Formula	Space group	Theory	Result
Nb₂Mg	I4/mmm	HISS	volume of the unit cell 114.4 Å³; number of atoms in the cell 6
Ta₃WSi₄C₈	I4̄m2	PET-OMAD-S (machine-learned potential)	volume of the unit cell 384.8 Å³; number of atoms in the cell 32; volume per atom 12.02 Å³
InSbS₂	Cm	rVV10	volume of the unit cell 212.7 Å³; number of formula units Z 2
ZrTa₃C₄	I4/mmm	SevenNet-l3i5 (machine-learned potential)	volume of the unit cell (16 atoms) 186.4 Å³
Ca₂Au₂MgZn₃Ga₂	C2	GGA-PBEsol	volume of the unit cell 385.4 Å³; number of formula units Z 2
CoCrAs₂	Pmn2₁	GGA-PBEsol	volume of the unit cell (Z = 2) 110.0 Å³; volume per atom 13.75 Å³
ordered Cs₀.₇₅Na₀.₂₅Pb	Cmcm	r²SCAN	volume of the unit cell 1451 Å³; number of atoms in the cell 32
BaSrNiWO₆	F4̄3m	r²SCAN	volume of the unit cell (Z = 4) 510.1 Å³
Ag₃Al	C2/c	r²SCAN	volume of the unit cell 267.4 Å³; number of formula units Z 4; volume per atom 16.71 Å³
La₂Co₄Bi₃As	Amm2	r²SCAN	volume of the unit cell 438.4 Å³; number of atoms in the cell 20
ordered CdTe₀.₂₅Se₀.₅S₀.₂₅	Pm	GGA-PBEsol	volume of the unit cell (8 atoms) 229.7 Å³; volume per atom 28.71 Å³
LaRuH₄	Cmcm	r²SCAN+rVV10	volume of the unit cell (Z = 4) 243.6 Å³; volume per atom 10.15 Å³
NaIn₂PuI₆	R3	r²SCAN+rVV10	volume of the unit cell (hexagonal axes) 1273 Å³; number of atoms in the cell 30
Sr₄SbPBr₂	I4̄m2	GGA-PBEsol	volume of the unit cell 525.1 Å³; number of atoms in the cell 16
CoPtPdNi₅	P4/mmm	SevenNet-l3i5 (machine-learned potential)	volume of the unit cell 97.31 Å³; number of atoms in the cell 8; volume per atom 12.16 Å³
2H-vanadium(IV) sulfide	P6₃/mmc	r²SCAN+rVV10	volume of the unit cell 106.4 Å³; number of atoms in the cell 6; volume per atom 17.74 Å³